Simulation summary

With r²SCAN, we obtain for CaLa2Pd4Al3 in P-4m2 a unit cell volume (10 atoms) of 212.8 Å³. With LDA, we obtain for BaPbIrGe2 in I4mm a unit cell volume (10 atoms) of 227.4 Å³. Calculations on C2Nd28O41 in #143 with r²SCAN yield a unit cell volume (Z = 1) of 1108 Å³ and a volume per atom of 15.60 Å³. Calculations on C7H5P in Pc with HSE06+D3 yield a unit cell volume (Z = 2) of 323.6 Å³ and a volume per atom of 12.45 Å³. Calculations on GeNb4Ni in #124 with r²SCAN yield a unit cell volume of 196.0 Å³ and a number of atoms in the cell of 12. Calculations on Au2CsRbSe4Te2 in #5 with PBEsol+D3(BJ) yield a unit cell volume of 572.7 Å³, a number of formula units Z of 2 and a volume per atom of 28.63 Å³. Calculations on KLaS2 (potassium lanthanum sulfide) in #166 with GGA-PBE yield a unit cell volume (hexagonal axes, 12 atoms) of 353.5 Å³ and a volume per atom of 29.46 Å³. With r²SCAN+rVV10, we obtain for Bi2Sn3Te6 in #12 a unit cell volume (22 atoms) of 745.1 Å³ and a volume per atom of 33.87 Å³. Calculations on GaIn3N4 in #156 with LAK yield a unit cell volume of 120.5 Å³, a number of atoms in the cell of 8 and a volume per atom of 15.07 Å³. Calculations on AlZr2Sn in I4/mmm with r²SCAN+SOC yield a unit cell volume (Z = 2) of 164.9 Å³. Calculations on PtPd2Bi3 in R-3c with GGA-PBEsol yield a unit cell volume (hexagonal axes, 36 atoms) of 802.1 Å³. Calculations on Ni2V2N in P4/mmm with r²SCAN yield a unit cell volume of 54.47 Å³, a number of formula units Z of 1 and a volume per atom of 10.89 Å³. Calculations on CuPt2 in #194 with GGA-PBEsol yield a unit cell volume (Z = 2) of 84.12 Å³. Calculations on CuMg2NiZn2 in #12 with HSE yield a unit cell volume (12 atoms) of 179.5 Å³ and a volume per atom of 14.96 Å³. With GGA-PBE, we obtain for vacancy-ordered double perovskite cesium hexaiodotellurate(IV) a unit cell volume (36 atoms) of 1764 Å³. With GGA-PBE, we obtain for GeO2Sn in #166 a unit cell volume (hexagonal axes) of 180.9 Å³ and a number of formula units Z of 3. Calculations on B4HfTa in #47 with PET-OMAD-S (machine-learned potential) yield a unit cell volume (6 atoms) of 55.98 Å³. With PBE0, we obtain for Ca2Ga2O2Se3 in #164 a unit cell volume of 198.5 Å³ and a number of formula units Z of 1. With r²SCAN+rVV10, we obtain for Cd2Cl2Se in #119 a unit cell volume of 272.5 Å³ and a number of atoms in the cell of 10. With HSE, we obtain for AlHRbSb in #160 a unit cell volume (hexagonal axes, Z = 3) of 331.7 Å³. Calculations on Rh12Te5 in #87 with r²SCAN yield a unit cell volume of 557.6 Å³ and a number of formula units Z of 2. Calculations on B3 calcia with r²SCAN yield a unit cell volume (Z = 4) of 141.7 Å³. Calculations on Cs7I24KPd4 in #121 with HSEsol yield a unit cell volume (72 atoms) of 2868 Å³. Calculations on NaCa4F10 in C2/m with r²SCAN yield a unit cell volume of 397.8 Å³ and a number of formula units Z of 2. Calculations on AuCa2P2Pd in #38 with GGA-PBEsol yield a unit cell volume (Z = 2) of 238.6 Å³ and a volume per atom of 19.88 Å³. With rev-vdW-DF2, we obtain for C3GeSi4 in #156 a unit cell volume of 107.1 Å³ and a number of formula units Z of 1. Calculations on Bi2FeO6Ti in #12 with PET-OMat-S (machine-learned potential) yield a unit cell volume (Z = 2) of 256.7 Å³. With PET-OMat-S (machine-learned potential), we obtain for ZrC (zirconium(IV) carbide) in #194 a unit cell volume (Z = 2) of 61.72 Å³. With GGA-PBE, we obtain for fcc palladium a unit cell volume of 61.18 Å³ and a number of atoms in the cell of 4. With r²SCAN, we obtain for Ta3Cr in Immm a unit cell volume (Z = 2) of 131.4 Å³. Calculations on AlGa in #166 with MACE-MPA-0 (machine-learned potential) yield a unit cell volume (hexagonal axes) of 103.9 Å³, a number of formula units Z of 3 and a volume per atom of 17.32 Å³. Calculations on BeMgSe4Zn2 in #42 with HSE yield a unit cell volume of 708.3 Å³ and a number of formula units Z of 4.